Simulation summary

When Sr2CuN2 in I4/mmm is calculated with DFT (r2SCAN), the unit cell volume (Z = 2) is 182.7 Å³. We ran DFT (r2SCAN) on Ti3Re in Fm-3m and found that its unit cell volume (16 atoms) is 255.5 Å³. When SrCaF4 in Cmmm is calculated with r2SCAN+SOC, the unit cell volume (12 atoms) is 211.2 Å³. When RhCoAl2 in Pm-3m is calculated with DFT-PBEsol, the unit cell volume is 195.7 Å³ and the number of atoms in the cell is 16. We ran DFT-PBEsol on Nb2Ni3Co in R-3m and found that its unit cell volume (hexagonal axes) is 224.4 Å³ and its number of atoms in the cell is 18. We ran DFT (r2SCAN) on fluorite-type RhH2 and found that its unit cell volume is 81.00 Å³, its number of formula units Z is 4 and its volume per atom is 6.750 Å³. When beta-MoB in Cmcm is calculated with DFT (r2SCAN), the unit cell volume (8 atoms) is 82.40 Å³. We ran DFT-PBEsol on Sc2AlN3 in P2_1/m and found that its unit cell volume is 122.8 Å³ and its number of atoms in the cell is 12. When Au2AgSn4 in R-3m is calculated with DFT-PBEsol, the unit cell volume (hexagonal axes) is 493.2 Å³ and the number of atoms in the cell is 21. When BaCuSb in P6_3/mmc is calculated with r2SCAN+rVV10, the unit cell volume (6 atoms) is 172.2 Å³. When Ti7CrGa4 in P6_3/mmc is calculated with DFT (r2SCAN), the unit cell volume is 382.3 Å³ and the number of formula units Z is 2. We ran r2SCAN+U on BiFeO3 in Cm and found that its unit cell volume (20 atoms) is 296.4 Å³ and its volume per atom is 14.82 Å³. When AgHg2GaSe3S in Cm is calculated with PET-OMat-S (machine-learned potential), the unit cell volume (Z = 2) is 435.9 Å³ and the volume per atom is 27.25 Å³. We ran PET-OMAD-S (machine-learned potential) on Ta6PdAu in P4/mmm and found that its unit cell volume (Z = 2) is 274.5 Å³. When Y2Cu2Se in R-3m is calculated with r2SCAN+D4, the unit cell volume (hexagonal axes) is 313.2 Å³ and the number of formula units Z is 3. When ZnAlGaO4 in Imma is calculated with DFT-PBEsol, the unit cell volume is 277.4 Å³ and the number of atoms in the cell is 28. When Ti2Cu5Pd in I4/mmm is calculated with DFT-PBEsol, the unit cell volume (16 atoms) is 209.9 Å³. We ran DFT (r2SCAN) on MnIn2GaO6 in R3m and found that its unit cell volume (hexagonal axes) is 345.6 Å³, its number of formula units Z is 3 and its volume per atom is 11.52 Å³. We ran optB88-vdW on SnCl3 in R-3 and found that its unit cell volume (hexagonal axes, 24 atoms) is 807.8 Å³. When Sr2MgSbO6 in Fm-3m is calculated with DFT (r2SCAN), the unit cell volume (Z = 4) is 510.4 Å³. We ran r2SCAN+rVV10 on KBaGaTe3 in Cmcm and found that its unit cell volume is 915.6 Å³ and its number of formula units Z is 4. When Hg4SeS3 in P-43m is calculated with Stillinger-Weber (force field), the unit cell volume is 206.8 Å³ and the number of formula units Z is 1. When Ag2ZnBr2I2 in P1 is calculated with GFN1-xTB (tight binding), the unit cell volume (7 atoms) is 236.5 Å³. We ran DFT-PBEsol on Pb4TeSeS2 in Fmm2 and found that its unit cell volume is 978.5 Å³ and its number of formula units Z is 4. When Tl2TiF6 in P-3m1 is calculated with PET-MAD-S 1.6 (machine-learned potential), the unit cell volume is 144.5 Å³ and the number of formula units Z is 1. We ran HSE06+D3 on GaSF in P3m1 and found that its unit cell volume (Z = 1) is 58.61 Å³. When Ge3Sn in C2/m is calculated with GFN1-xTB (tight binding), the unit cell volume is 415.6 Å³ and the number of formula units Z is 4. We ran DFT (r2SCAN) on D024 ZrPd3 in P6_3/mmc and found that its unit cell volume is 256.0 Å³ and its number of formula units Z is 4. We ran DFT-PBEsol on In3As2P in I-4m2 and found that its unit cell volume is 327.2 Å³ and its number of formula units Z is 2. When Al2NP in P-6m2 is calculated with PBE+D3(BJ) (remark: doubtful: it relaxed to a cell whose proportions differ from the given one's by over 8%), the unit cell volume (4 atoms) is 77.07 Å³. We ran DFT (r2SCAN) on Th2SnPo in P6_3/mmc and found that its unit cell volume is 274.2 Å³, its number of formula units Z is 2 and its volume per atom is 34.28 Å³. When Zn2Si in R-3m is calculated with MACE-MPA-0 (machine-learned potential), the unit cell volume (hexagonal axes, Z = 6) is 302.0 Å³.